Computed values

NiWO4 in Pc
functional: r2SCAN+U+rVV10
density: 7.78 g/cc

PtSrH₄ in I4/mcm
functional: r2SCAN+rVV10
density: 6.56 g/cc
E_hull (compound itself excluded from the hull): 117 meV atom⁻¹
E_coh: 3.41 eV per atom